First-principles data

formula & functional & result \\
\hline
Pt2B(0001) on a cubic ZnS(110) substrate & r2SCAN+rVV10 & shortest distance across 2.38 Å; interface dipole 0.439 eV \\
Pm-3m FeRh(100) on I4/mmm CaO2(001) & r2SCAN+rVV10 & shortest distance across 1.84 Å; interface dipole -1.64 eV \\
Ag(111) on a CaAl4O7(11-1) substrate & r2SCAN+rVV10 & shortest distance across 2.29 Å \\
MgAl2O4(100) on a tetragonal ZrO2(001) substrate & r2SCAN+rVV10 & shortest distance across 1.81 Å \\
Pt(100) on a Nb2Se9(001) substrate & r2SCAN+rVV10 & shortest distance across 2.37 Å; interface dipole 0.94 eV \\
Ti5Si4(001) on a Ba2ZrO4(001) substrate & r2SCAN+rVV10 & shortest distance across 1.91 Å; interface dipole 3.16 eV \\
SiO2(100) [P41212] on a rhombohedral GeTe(11-20) substrate & r2SCAN+rVV10 & shortest distance across 1.81 Å \\
ZrTe(11-20) on an AgInO2(11-20) substrate & r2SCAN+rVV10 & shortest distance across 1.88 Å; interface dipole -0.44 eV \\
NdAlO3(10-14) on a BiAlO3(11-20) substrate & r2SCAN+rVV10 & shortest distance across 1.88 Å \\
P3221 SiO2(10-10) on Pnma NdGaO3(110) & r2SCAN+rVV10 & shortest distance across 1.65 Å \\
Ir(110) on an YCuS2(001) substrate & r2SCAN+rVV10 & shortest distance across 2.21 Å; interface dipole 0.11 eV \\
Pt(110) on a SiGe(110) substrate & r2SCAN+rVV10 & shortest distance across 2.29 Å; interface dipole 0.269 eV \\
HfRu(110) on a MoO3(100) substrate & r2SCAN+rVV10 & shortest distance across 2.04 Å; interface dipole -2.03 eV \\
Fd-3m Pd13Te3(110) on Fm-3m KCl(100), fit 2 & r2SCAN+rVV10 & shortest distance across 2.49 Å; interface dipole 1.70 eV \\
TiSi2(010) [Cmcm] on an AgLaOS(001) substrate & r2SCAN+rVV10 & shortest distance across 2.48 Å; interface dipole -0.162 eV \\
Pd(110) on an AlP(110) substrate & r2SCAN+rVV10 & shortest distance across 2.25 Å; interface dipole -0.17 eV \\
Hf3Ge2(110) on a ZnTiO3(10-14) substrate & r2SCAN+rVV10 & shortest distance across 1.99 Å; interface dipole 0.02 eV \\
Ti(10-10) on a ZrSiO4(110) substrate & r2SCAN+rVV10 & shortest distance across 2.14 Å; interface dipole -0.193 eV \\
CuMnAs(100) on an AuSn(0001) substrate & r2SCAN+rVV10 & shortest distance across 2.57 Å \\
Fm-3m Pt(111) on R-3 BaSnF6(11-20) & r2SCAN+rVV10 & shortest distance across 2.50 Å; interface dipole 0.366 eV \\
Th(100) on a ScN(100) substrate & r2SCAN+rVV10 & shortest distance across 2.53 Å; interface dipole 0.34 eV \\
P63/mcm Ti5Si3(0001) on P-3m1 SnSe2(0001) & r2SCAN+rVV10 & shortest distance across 2.47 Å; interface dipole -2.39 eV \\
NbPd3(001) on a WSe2(0001) substrate & r2SCAN+rVV10 & shortest distance across 2.50 Å; interface dipole 0.414 eV \\
I41md NbP(001) on Pnma Cr3C(001) & r2SCAN+rVV10 & shortest distance across 2.36 Å \\